First-principles data

ScPdPtCu (I-4m2) by r2SCAN → spectral width of the hyperbolic regime 0.00 eV, mean ε2 over 800–2500 nm (interband only, no Drude term) 19
V$_2$Ni$_6$Rh (C2/m) by r2SCAN → spectral width of the hyperbolic regime 0.00 eV, mean ε2 over 800–2500 nm (interband only, no Drude term) 62
CaBi$_2$Sb (P4/mmm) by r²SCAN+rVV10 → spectral width of the hyperbolic regime 0.00 eV, mean ε2 over 800–2500 nm (interband only, no Drude term) 51
Ca$_2$Pd$_4$GaSb$_3$ (P$\bar{4}$m2) by r2SCAN → spectral width of the hyperbolic regime 0.00 eV, mean ε2 over 800–2500 nm (interband only, no Drude term) 27
MgNi$_4$P$_2$ (P4$_2$/mnm) by r2SCAN → spectral width of the hyperbolic regime 0.00 eV, mean ε2 over 800–2500 nm (interband only, no Drude term) 52
W$_2$Rh$_9$Pt (P4/mmm) by r2SCAN → spectral width of the hyperbolic regime 0.00 eV, mean ε2 over 800–2500 nm (interband only, no Drude term) 80
Y$_3$Ni$_3$In (Cmcm) by r2SCAN → spectral width of the hyperbolic regime 0.00 eV, mean ε2 over 800–2500 nm (interband only, no Drude term) 40
Sr$_2$Ag$_5$In$_5$ (Pmmm) by r2SCAN → spectral width of the hyperbolic regime 0.00 eV, mean ε2 over 800–2500 nm (interband only, no Drude term) 28